{"formula": "Pd5Ga3", "sg": "Pbam", "case": "compare: mixture", "xc": "LDA against the same mixture relaxed again", "energy above the competing phase assemblage in the local-density approximation [meV per atom]": 10}